DFT results

PBE run on (11-20) Li2TaNbO6 surface (No. 148), 5.2 Å film finished: surface ionization energy = 6.94 eV
r2SCAN+U run on FeRhF6 (R-3) finished: largest atomic moment = 4.06 μB, magnetisation = 0.60 T, lead of parallel spins over the best other order = 4 meV per magnetic atom